Calculated properties

formula  space group  theory  remark  net moment per formula unit [μB]
Mn₃Pt₄Ga  I4/mmm, #139  DFT (r2SCAN)  -  0.00
CsFeZnP₂  P2₁/c, #14  r2SCAN+rVV10  -  0.00
Ti4O3N2  P4/nmm  DFT (r2SCAN)  -  0.00
CsSrBi  Pnma, #62  r2SCAN+rVV10  -  0.00
NaPrFeAlO₆  P2₁/m, #11  r2SCANh  4f moments left out  0.00
Pt₂PdNi₃  P3m1, #156  DFT-PBEsol  another spin order may be lower  2.94
BiRu₃O₉  P3c1, #158  r2SCAN+rVV10  -  0.00
Li₂MgS₂  P3̄m1, #164  hybrid DFT (HSE06)  -  0.00
VPt3  Pm-3m  DFT (r2SCAN)  -  1.32
chalcopyrite AgAlSe₂  -  DFT (r2SCAN)  -  0.00
BaTi₂N₂Se₂  Immm, #71  DFT (r2SCAN)  -  0.00
CuAl2-type FeGe₂  -  optB86b-vdW  in its own antiferromagnetic order  0.00
ZrTcAs  P-62m  DFT (r2SCAN)  the magnetic order is undecided  0.07
La3N2  R-3m  DFT (r2SCAN)  -  0.00
KSbO3-type KBiO₃  -  BEEF-vdW  -  0.00
Mn₂As  P4/nmm, #129  DFT (r2SCAN)  other calculations of this phase find no net moment  7.42
NaCuAl2Te4  Pc  r2SCAN+rVV10  -  0.00
TiV2SnS8  P2/m  rVV10+SOC  another spin order may be lower  1.81
HMnOF  Cmc2₁, #36  DFT (r2SCAN)  -  0.00
Na₂WTcO₆  P2₁/c, #14  r2SCAN+U  -  0.00
Ni₇PdSi₈  P1̄, #2  DFT (r2SCAN)  -  0.00
CuAgB2F10  P4  optB86b-vdW  another spin order may be lower  0.93
Be₂InGa₃Sn₂As₈  P4̄, #81  DFT (r2SCAN)  -  0.00
MoI2  Cmce  optB88-vdW  -  0.00